Computed values

HSE06 + spin-orbit coupling gives NaSb in P2₁/c a thermopower S (undoped, T = 600 K) of -312 uV/K and a thermopower S (undoped, T = 900 K) of -222 uV/K.
r2SCAN + spin-orbit coupling gives Bi₂BaO₆ in Fddd a thermopower S (undoped, T = 900 K) of -835 uV/K.
HSE06 + spin-orbit coupling gives SrSbSe₂F in P4/nmm a S_a (undoped, 900 K) of -15 uV/K.
r2SCAN + spin-orbit coupling gives Ag₂Te in P2₁2₁2₁ (remark: The undoped crystal's own electrons and holes change the coefficient by 10 μV/K or more up to 10²⁰ per cm³ at 300 K, up to 10²⁰ at 600 K and up to 10²⁰ at 900 K, and the second set's often at heavier doping and lower temperature too. Those values, of which some even have their sign reversed, hang on the overlap, and on giving electrons and holes the same relaxation time. r2SCAN can close a real gap. HSE06 gives these bands no gap) an undoped c-axis Seebeck coefficient at room temperature of 9 uV/K, an undoped c-axis Seebeck coefficient at 600 K of 13 uV/K and an undoped c-axis Seebeck coefficient at 900 K of 17 uV/K.
HSE06 + spin-orbit coupling predicts that Bi₂SrBa₂ in Cmc2₁ has a S_a (undoped, 600 K) of -423 uV/K, a S_a (undoped, 900 K) of -339 uV/K, a thermoelectric power of the undoped crystal parallel to the b axis at 600 K of -654 uV/K, a thermoelectric power of the undoped crystal parallel to the b axis at 900 K of -480 uV/K and an undoped c-axis Seebeck coefficient at 900 K of -164 uV/K.